| formula | symmetry | method | result |
|---|---|---|---|
| ScPSe2S2 | #2 | r2SCAN+rVV10 | conventional cell volume (12 atoms) 285.2 Å³ |
| YLuSc2In2O | Cmcm | r2SCAN meta-GGA | conventional cell volume 617.4 Å³; number of formula units Z 4 |
| B2 MgAg | #221 | BLYP | conventional cell volume 38.56 Å³; number of formula units Z 1 |
| Sr4Al6O12S | #217 | r2SCAN meta-GGA | conventional cell volume (Z = 2) 797.6 Å³ |
| NbMo2 | #164 | r2SCAN+rVV10 | conventional cell volume 49.10 Å³; number of formula units Z 1 |
| SrCoRhSi2 | #129 | r2SCAN meta-GGA | conventional cell volume (10 atoms) 174.5 Å³ |
| perovskite CaSnO3 | - | DFT-LDA | conventional cell volume 241.0 Å³; number of atoms in the cell 20; volume per atom 12.05 Å³ |
| NaPtAsS2 | #29 | rev-vdW-DF2 | conventional cell volume 414.4 Å³; number of atoms in the cell 20; volume per atom 20.72 Å³ |
| CuInPd | #11 | GGA-PBEsol | conventional cell volume (Z = 2) 91.70 Å³ |
| K3CeSc3Se8 | #166 | r2SCAN+rVV10 | conventional cell volume (hexagonal axes) 1255 Å³; number of formula units Z 3 |
| Ca3Sn2PbSe6 | #12 | SevenNet-0 (machine-learned potential) | conventional cell volume 669.6 Å³; number of formula units Z 2; volume per atom 27.90 Å³ |
| fergusonite LaNbO4 | #15 | GGA-PBEsol | conventional cell volume (24 atoms) 325.8 Å³ |
| ThSnF6 | #4 | r2SCAN+rVV10 | conventional cell volume (Z = 2) 223.8 Å³; volume per atom 13.99 Å³ |
| Zn3CdSe4 | #215 | PBE+D3(BJ) | conventional cell volume (8 atoms) 191.7 Å³ |
| WTiSiGe3 | #5 | r2SCAN meta-GGA | conventional cell volume 180.7 Å³; number of formula units Z 2 |
| Pb2SnSe3 | Cmmm | GGA-PBEsol | conventional cell volume 665.7 Å³; number of atoms in the cell 24 |
| TlCl | #221 | GGA-PBE | conventional cell volume 59.03 Å³; number of atoms in the cell 2; volume per atom 29.51 Å³ |
| NaCu2AcF8 | #97 | r2SCAN+U | conventional cell volume 333.6 Å³; number of formula units Z 2; volume per atom 13.90 Å³ |
| cubic Heusler Ni2MnGa | - | SevenNet-0 (machine-learned potential) | conventional cell volume (Z = 4) 194.5 Å³ |
| ZrS2Cl2 | #12 | HSE06+D3 | conventional cell volume 447.8 Å³; number of formula units Z 4 |
| W4VN5 | #87 | GGA-PBEsol | conventional cell volume (20 atoms) 198.3 Å³ |
| In2NAs | #115 | PET-MAD-S 1.6 (machine-learned potential) | conventional cell volume 85.18 Å³; number of atoms in the cell 4 |
| AlB6P7 | #146 | GGA-PBEsol | conventional cell volume (hexagonal axes) 530.7 Å³; number of formula units Z 3; volume per atom 12.64 Å³ |
| Sr4N2Cl5 | #71 | r2SCAN+rVV10 | conventional cell volume (22 atoms) 535.5 Å³ |